First-principles data

According to r2SCAN+U, La11V12O36 [P1] has a single-crystal elastic constant C44 of 87.3 GPa, a single-crystal elastic constant C55 of 77.0 GPa, a single-crystal elastic constant C66 of 83.8 GPa, a single-crystal elastic constant C14 of -8.4 GPa, a single-crystal elastic constant C15 of -9.9 GPa and a single-crystal elastic constant C16 of 0.7 GPa.
According to MACE-MPA-0 (machine-learned potential), Sc2HfLi [P4/mmm] has a minimum optical phonon frequency ω$_{min}$ at the Γ point (imaginary modes negative) of 120.9 cm-1.
According to HSE06, KMgP [P4/nmm] has a calculated band gap E$_{g}$ of 2.50 eV.
Experimentally, KSn2Se4 (monoclinic) has a density of 4.38 g/cm³ (single crystal, calculated from X-ray cell). At the r2SCAN+rVV10 level, KSn$_{2}$Se$_{4}$ [Cm] shows a hull distance of 17 meV/atom, an energy of cohesion of 3.37 eV atom⁻¹, a volumetric mass density of 4.35 g/cm^3 and an energy of formation including the spin-orbit interaction of -0.699 eV atom⁻¹.
At the r2SCAN level, Mg3Ir2Al7 [C2/c] shows an Ir-5d N(E$_{F}$) per eV per Ir atom of 0.36 and an Al-3p N(E$_{F}$) per eV per Al atom of 0.32.
According to r2SCAN, RhPd$_{2}$Pt$_{6}$ [C2/m] has a Rh-4d N(E$_{F}$) per eV per Rh atom of 1.70, a Pd-4d N(E$_{F}$) per eV per Pd atom of 1.09 and a Pt-5d N(E$_{F}$) per eV per Pt atom of 1.25.
According to r2SCAN, CeCuSn [P6$_{3}$/mmc] has a Ce-5d N(E$_{F}$) per eV per Ce atom of 0.24, a Ce-4f N(E$_{F}$) per eV per Ce atom of 0.071, a Cu-3d N(E$_{F}$) per eV per Cu atom of 0.037, a Sn-5s N(E$_{F}$) per eV per Sn atom of 0.002 and a Sn-5p N(E$_{F}$) per eV per Sn atom of 0.076.
At the r2SCAN level, YAu$_{3}$Zn$_{2}$ [P6$_{3}$/mmc] shows a bulk modulus of 111 GPa.
At the r2SCAN+rVV10 level, BiIn$_{2}$SbTe$_{4}$ [P2/m] shows a dip position in the reflection spectrum of 570 nm and a reflectivity at the bottom of the spectral dip of 62 %.
At the r2SCAN level, LiNb3O8 [C2/c] (at 300 K) shows a size of cubic forces relative to harmonic forces in per cent for classical thermal motion of 14, a four-phonon share of heat-carrying phonon scattering in per cent of 14 and a percentage of lattice thermal conductivity from wave-like tunnelling of 25.
At the PET-OMat-S (machine-learned potential) level, MnFe$_{4}$Al$_{3}$ [P4/mmm] shows a formation energy from the elements of -0.25 eV atom⁻¹.
According to r2SCAN, Ag$_{2}$SiS$_{3}$ [P2$_{1}$/c] has a bulk modulus of 42 GPa.
According to r2SCAN, CaLaSi$_{2}$ [Pmc2$_{1}$] has a bulk modulus of 64 GPa.
According to r2SCAN+SOC, Pd$_{5}$Ag$_{2}$Cu [I4/mmm] has a calculated band gap E$_{g}$ of 0.00 eV.
According to HSE06, CdY$_{3}$Al$_{2}$ [P4/mmm] has a mean atomic volume of 24.3 Å³ per atom.
According to r2SCAN, Ni$_{9}$GaSb$_{2}$ [P4/mmm] has an elastic shear modulus of 87.8 GPa, an elastic modulus (E) of 229 GPa, a Poisson's ratio (μ) of 0.30, a volumetric mass density of 9.67 g/cm^3, a bulk modulus of 194 GPa and a universal anisotropy index (5G_V/G$_{R}$ + K$_{V}$/K$_{R}$ − 6) of 0.17.
At the r2SCAN level, NaCuC$_{2}$ [P4/mmm] shows an average phonon frequency of the Na atoms of 146 cm-1, an average phonon frequency of the Cu atoms of 159 cm-1 and an average phonon frequency of the C atoms of 647 cm-1.
At the r2SCAN+rVV10 with HSE06 band edges level, P-43m Cu3TaSe4(110) on Pnma YFeO3(001) shows a VBO (film − the substrate) of 1.12 eV and a CBO (film − the substrate) of -0.12 eV.
According to r2SCAN+rVV10, BaS(100) covered by Ni$_{3}$Se$_{2}$(10$\bar{1}$1) has a shortest nearest-neighbor distance across the interface of 2.15 angstrom and a dipole potential step across the interface of 1.35 eV.
At the r2SCAN + SOC level, HgN$_{2}$F$_{2}$ [C2/m] shows an energy separation of the spin-split valence bands of 0.00 meV, a VB spin-splitting coefficient α of 0.00 eV Å, a spin splitting Δ$_{CB}$ of 0.00 meV and a spin-splitting strength α in the conduction band of 0.00 eV Å.
At the r2SCAN+DMFT at 600 K with a fixed double counting level, Zr$_{6}$Ti$_{12}$O [R$\bar{3}$m] shows a magnetic-ion character at the poorer band edge in DMFT, set to 0 if gapless or if a wide band determines the gap of 0.00 %.
According to WC, ordered Hg$_{0.75}$Zn$_{0.25}$Se [I$\bar{4}$2m] (remark: doubtful: it includes the strain energy of another functional's geometry) has a formation energy from the elements of -0.33 eV atom⁻¹.
According to r2SCAN+rVV10 shifted to the HSE06 gap, ordered Cd$_{0.75}$Zn$_{0.25}$Br$_{2}$ [R$\bar{3}$m] has a direct absorption edge (α = 1 μm⁻¹) of 4.36 eV, a calculated optical absorption onset relative to E$_{g}$ of 0.26 eV, a direct absorption edge (α = 10 μm⁻¹) of 5.01 eV, an absorption coefficient at 589 nm from direct transitions of 0.00 per μm and a limiting efficiency of a 0.5-micrometre-thick solar cell based on the direct absorption spectrum of 0.0 %.
According to r2SCAN+rVV10, RbTmO$_{2}$(0001) covered by CaO(100) has an ideal work of separation of 0.164 J/m^2, a shortest nearest-neighbor distance across the interface of 3.58 angstrom and a dipole potential step across the interface of 0.198 eV.